First-principles data

Within r2SCAN, HfAgZn in P4/nmm is found to have an energy above the convex hull of 76 meV per atom, an atomization energy per atom of 3.67 eV/atom, a density of states at the Fermi level of 0.44 per eV per atom, a γ$_{band}$ of 3.15 mJ/(mol K²), a crystal density of 10.97 g/cm³ and a SOC-corrected formation energy of -0.104 eV/atom.

Within r²SCAN+rVV10, CuGeSe$_{3}$ in C2/m is found to have an energy above the convex hull of 62 meV per atom, an atomization energy per atom of 3.48 eV/atom, a density of states at the Fermi level of 0.42 per eV per atom, a γ$_{band}$ of 4.90 mJ/(mol K²) and a crystal density of 5.40 g/cm³.

Ti$_{2}$PtN in Cmcm was studied in r²SCAN, quasi-harmonic to first order, at constant pressure, with the electrons' part, if any, where its C$_{P}$ (r²SCAN, T = 300 K) equals 84.4 J/(mol K).

VFeSi$_{2}$ in P2$_{1}$ was studied in r²SCAN, quasi-harmonic to first order, at constant pressure, with the electrons' part, if any, where its C$_{P}$ (r²SCAN, T = 300 K) equals 89.2 J/(mol K).

V$_{2}$GaC MAX phase was studied in PBEsol+DMFT, where its Sommerfeld constant equals 6.664 mJ/(mol K²).

Within PBEsol+DMFT, PdAuIn$_{2}$ in P$\bar{3}$m1 (-1.5% biaxial strain in the (0001) plane) is found to have a Sommerfeld constant of 5.140 mJ/(mol K²).

BiNiSbO$_{6}$ in P4$_{2}$nm was studied in r²SCAN+U, where its phonon contribution to the entropy (T = 50 K) equals 9.0 J/(mol K), its phonon contribution to the entropy (T = 100 K) equals 39.6 J/(mol K), its phonon contribution to the entropy (T = 200 K) equals 108.0 J/(mol K), its phonon contribution to the entropy (T = 298 K) equals 169.2 J/(mol K), its phonon contribution to the entropy (T = 600 K) equals 303.3 J/(mol K) and its phonon contribution to the entropy (T = 1000 K) equals 412.2 J/(mol K).

Within r²SCAN+rVV10, RbMg$_{4}$Sb$_{3}$ in P4/mmm is found to have a phonon contribution to the entropy (T = 50 K) of 50.4 J/(mol K), a phonon contribution to the entropy (T = 100 K) of 124.0 J/(mol K), a phonon contribution to the entropy (T = 200 K) of 234.4 J/(mol K), a phonon contribution to the entropy (T = 298 K) of 308.0 J/(mol K), a phonon contribution to the entropy (T = 600 K) of 443.2 J/(mol K) and a phonon contribution to the entropy (T = 1000 K) of 544.0 J/(mol K).